Computed values

MACE-MPA-0 (machine-learned potential) gives NiPW in No. 189 a cell volume of 110.0 Å³ and a number of atoms in the cell of 9.
r²SCAN predicts that CrO in No. 123 has a volume of the unit cell of 48.76 Å³, a number of formula units Z of 2 and a volume per atom of 12.19 Å³.
r²SCAN gives As2In2MgSe2Zn in No. 6 a volume of the unit cell (8 atoms) of 213.6 Å³.
GGA-PBE gives AlCMo2 MAX phase a unit cell volume of 106.9 Å³, a number of formula units Z of 2 and a volume per atom of 13.36 Å³.
r²SCAN predicts that CuIn4Pt in No. 97 has a cell volume V of 238.4 Å³ and a number of atoms in the cell of 12.
r²SCAN predicts that Y5Al2Bi2 in Cmce has a cell volume (Z = 4) of 1022 Å³ and a volume per atom of 28.38 Å³.
GGA-PBEsol predicts that bcc Mo has a unit cell volume of 30.60 Å³ and a number of atoms in the cell of 2.
GGA-PBEsol predicts that GaPdY2 in No. 38 has a volume of the conventional unit cell (Z = 2) of 178.3 Å³ and a volume per atom of 22.29 Å³.
SCAN predicts that LiClO4 in Pnma has a conventional cell volume (Z = 4) of 279.1 Å³ and a volume per atom of 11.63 Å³.
PET-OMat-S (machine-learned potential) predicts that Ge2SSe in No. 166 has a cell volume (hexagonal axes) of 513.7 Å³ and a number of atoms in the cell of 24.
PET-OMAD-S (machine-learned potential) gives WTiSiGe3 in Cm a cell volume V of 177.8 Å³, a number of formula units Z of 2 and a volume per atom of 14.82 Å³.
DFT-LDA gives In2Al3AsBi4 in R3m a cell volume (hexagonal axes, Z = 3) of 936.9 Å³.
r²SCAN gives FeGe2Zr in No. 129 a unit cell volume (8 atoms) of 133.3 Å³.
PET-OMAD-S (machine-learned potential) gives rutile F2Zn a volume of the conventional unit cell (Z = 2) of 69.76 Å³.
GGA-PBEsol gives Bi3Sb2S in C2/m a volume of the conventional unit cell (12 atoms) of 347.8 Å³.
DFT-LDA predicts that BrH3Pb in No. 36 has a conventional cell volume (20 atoms) of 340.3 Å³.
r²SCAN predicts that defect pyrochlore CsO6TaTe in No. 74 has a unit cell volume (36 atoms) of 550.4 Å³.
rev-vdW-DF2 predicts that D022 Ni3W has a cell volume V (8 atoms) of 93.90 Å³ and a volume per atom of 11.74 Å³.
r²SCAN predicts that LiNiIrGe in F-43m has a unit cell volume of 192.6 Å³ and a number of formula units Z of 4.
DFT-LDA predicts that Hf2InN in No. 194 has a volume of the conventional unit cell of 127.8 Å³, a number of atoms in the cell of 8 and a volume per atom of 15.98 Å³.
r²SCAN predicts that BiCTi2 in No. 166 has a unit cell volume (hexagonal axes, Z = 3) of 193.6 Å³.
r²SCAN+rVV10 predicts that Tl2CdSnTe4 in I-42m has a volume of the conventional unit cell (16 atoms) of 525.1 Å³.
SevenNet-0 (machine-learned potential) gives Pd3PtTe4 in No. 164 a conventional cell volume (8 atoms) of 179.1 Å³ and a volume per atom of 22.39 Å³.
SevenNet-0 (machine-learned potential) predicts that AgNbO6W in No. 146 has a unit-cell volume (hexagonal axes) of 365.7 Å³, a number of atoms in the cell of 27 and a volume per atom of 13.54 Å³.
PET-MAD-S 1.6 (machine-learned potential) gives HfWCSi in R3m a unit cell volume (hexagonal axes) of 168.3 Å³ and a number of formula units Z of 3.
PET-OMat-S (machine-learned potential) predicts that AlCr2HfN4 in No. 10 has a volume of the conventional unit cell of 76.20 Å³ and a number of atoms in the cell of 8.
r²SCAN gives C5Hf4Np in No. 139 a unit cell volume (Z = 2) of 261.0 Å³.
r²SCAN gives Ru3Al2Si in Cmmm a unit cell volume of 154.5 Å³ and a number of atoms in the cell of 12.
r²SCAN+D3(BJ) gives zinc-blende GaSb in F-43m a conventional cell volume (8 atoms) of 227.3 Å³.
MACE-MPA-0 (machine-learned potential) predicts that CGaMnV in No. 164 has a conventional cell volume of 91.72 Å³ and a number of atoms in the cell of 8.
r²SCAN predicts that CuSeO4 in P-1 has a conventional cell volume of 165.8 Å³ and a number of formula units Z of 2.
r²SCAN+U gives Cu2CoFe3(PO4)6 in P1 a conventional cell volume (Z = 1) of 430.9 Å³ and a volume per atom of 11.97 Å³.